{"formula": "FrSc(SeO4)2", "sg": "P-3, trigonal", "xc": "r2SCAN", "energy above the ground-state hull [meV per atom]": 0.0, "mass per unit volume [g/cm3]": 4.19, "heat of formation with spin-orbit effects included [eV atom⁻¹]": -1.649}
{"formula": "Sr4SSe3", "sg": "Cmmm", "xc": "PBEsol", "remark": "without LO-TO splitting", "maximum zone-center phonon frequency (no LO-TO splitting) [1/cm]": 194}
{"formula": "CsRbCuBr4", "sg": "P21/m, monoclinic", "xc": "r2SCAN+rVV10", "nearest-neighbour bond length d(Cu–Br) [Å]": 2.37, "nearest-neighbour bond length d(Rb–Br) [Å]": 3.37, "nearest-neighbour bond length d(Cs–Br) [Å]": 3.63}
{"formula": "BaMg9Zn3", "sg": "C2/m, monoclinic", "xc": "r2SCAN", "worst-axis ρ_0λ [×10⁻¹⁶ Ω m²]": 25.0}
{"formula": "hexagonal yttrium hydroxide", "xc": "r2SCAN", "lattice vibrational free energy at 50 K [meV per atom]": 165, "lattice vibrational free energy at 100 K [meV per atom]": 164, "lattice vibrational free energy at 200 K [meV per atom]": 158, "lattice vibrational free energy at 298 K [meV per atom]": 146, "lattice vibrational free energy at 600 K [meV per atom]": 80, "lattice vibrational free energy at 1000 K [meV per atom]": -54}
{"formula": "Nb3B4", "sg": "Immm, orthorhombic", "case": "600 K", "xc": "r2SCAN", "remark": "metallic, and in good metals electrons carry most of the heat; by r2SCAN, their part is 74 W/(m K) at 300 K; the lattice part leaves out scattering by electrons, so may be too high", "κ_L [W/mK]": 33, "lattice contribution to thermal conductivity in the isotopically pure limit [W/mK]": 34, "lattice thermal conductivity at a crystallite size of 100 nm [W/mK]": 20, "lattice contribution to the thermal diffusivity [mm²/s]": 9.1, "ρc_v [MJ/(m³ K)]": 3.58, "heat-capacity-weighted anharmonic linewidth (% of frequency)": 0.85}
{"formula": "Cs2RbYH5F", "sg": "I4mm", "xc": "r2SCAN+U ΔSCF, scaled to measurement", "predicted lowest Ce³⁺ 4f → 5d excitation energy [eV]": 2.08}
{"formula": "(0001) Cr3Ta9S16 surface", "sg": "P-3m1, trigonal", "xc": "r2SCAN", "γ_surf [J/m^2]": 0.91}
{"formula": "AgPSe2", "sg": "P212121, orthorhombic", "xc": "r2SCAN+rVV10", "remark": "without LO-TO splitting", "maximum zone-center phonon frequency (no LO-TO splitting) [1/cm]": 381}
{"formula": "sinoite (disilicon dinitride oxide)", "case": "Au at an interstitial site, Δμ at the growth limit of lowest defect ΔH_f", "xc": "r2SCAN with HSE06 band edges", "defect formation energy E^f for a mid-gap Fermi level [eV]": 4.15}
{"formula": "Na4PoSe", "sg": "P4/mmm, tetragonal", "xc": "r2SCAN+rVV10", "energy above the ground-state hull [meV per atom]": 20, "cohesive energy (E_coh) [eV atom⁻¹]": 2.69, "mass per unit volume [g/cm3]": 3.54, "heat of formation with spin-orbit effects included [eV atom⁻¹]": -1.041}
{"formula": "NiRhPt2", "sg": "Cmmm", "xc": "r2SCAN", "real part ε_1 of the complex permittivity for 633 nm light": -23, "imaginary part of the relative permittivity at 633 nm": 25}
{"formula": "HfZrS2Se2", "sg": "C2/m", "xc": "HSE06", "calculated energy gap [eV]": 1.15}
{"formula": "InGaTe2", "sg": "R-3m", "xc": "PBEsol", "N(E) within ~0.2 eV of E_F [states/eV per atom]": 0.424, "mean carrier speed at the Fermi energy [10⁵ m/s]": 9.260, "direction-averaged Drude plasma frequency [eV]": 6.589, "intraband plasma energy for polarisation parallel to the basal plane [eV]": 6.666, "intraband plasma energy for polarisation parallel to the c axis [eV]": 6.432, "(ρλ)_avg over directions [10⁻¹⁶ Ω m²]": 12.11}
{"formula": "Sr2ZnSn3", "sg": "Cm, monoclinic", "xc": "r2SCAN", "unscreened Drude plasma frequency ħω_p [eV]": 1.96, "smallest eigenvalue of the unscreened plasma frequency tensor [eV]": 1.46, "first (lowest) plasmon energy [eV]": 11.48, "solar absorptivity of the opaque material [%]": 52, "daylight transmittance of a 10 nm film [%]": 23, "spectral width of the hyperbolic regime [eV]": 0.00}
{"formula": "RbTlUBr6", "sg": "P-31c", "xc": "r2SCAN+U", "per-atom electron population of the occupied U(5f) states": 2.8, "mean energy of the filled uranium 5f states measured from the valence band edge [eV]": -0.76, "per-atom electron population of the occupied Br(4p) states": 5.3, "mean energy of the filled bromine 4p states measured from the valence band edge [eV]": -1.84}
{"formula": "(100) GeSbSe surface", "sg": "C2/m, monoclinic", "xc": "the study of adsorption in HSE06 (starting from r2SCAN+rVV10's structures)", "E_ad of O using HSE06 [eV]": 1.22, "E_ad of S using HSE06 [eV]": 1.10, "oxygen adsorption energy minus sulfur adsorption energy with the HSE06 hybrid functional [eV]": 0.12}
{"formula": "RhSe6Cl3", "sg": "R-3c, rhombohedral", "xc": "HSE06", "calculated minimum direct band gap [eV]": 2.74, "bandgap calculated with spin–orbit coupling (SOC) [eV]": 2.45, "calculated minimum vertical band gap in the presence of SOC [eV]": 2.54}
{"formula": "hexagonal plutonium trihydride", "sg": "P63/mmc, hexagonal", "xc": "HSE06", "calculated energy gap [eV]": 1.08}
{"formula": "Fr2KV3F12", "sg": "R-3, rhombohedral", "xc": "HSE06", "highest V on-site moment magnitude within atom-centered spheres [μB]": 1.51}
{"formula": "hexagonal Co(0001) on top of orthorhombic SrZnO2(001)", "xc": "r2SCAN+rVV10 with HSE06 band edges", "remark": "this method failed a lab check: a barrier's change between two metals on one substrate", "barrier height Φ_Bn [eV]": 0.794, "barrier height Φ_Bp [eV]": 3.06}
{"formula": "Fe2O3 (ferric oxide)", "sg": "Cmc21, orthorhombic", "experimental value": "Fe2O3 (trigonal, R-3c): formation enthalpy = -822.2 kJ/mol (293 K)", "xc": "HSE06", "formation energy from the elements [eV atom⁻¹]": -1.69}
{"formula": "WPd6Ga", "sg": "P4/mmm, tetragonal", "xc": "r2SCAN", "electric field gradient (EFG) V_zz at tungsten nuclei [×10²¹ V/m²]": 2.46, "EFG asymmetry (W)": 0.00, "electric field gradient (EFG) V_zz at gallium nuclei [×10²¹ V/m²]": 0.35, "EFG asymmetry (Ga)": 0.00, "absolute value of the nuclear quadrupole coupling constant of gallium [MHz]": 1.46, "Ga NQR frequency ν_NQR (highest line) [MHz]": 0.730}
{"formula": "Li2PbF6", "sg": "R3", "case": "Mg substituting for Li (site 1 of 2), 1 in 8", "xc": "r2SCAN+rVV10", "ΔE_sub [eV]": -2.01}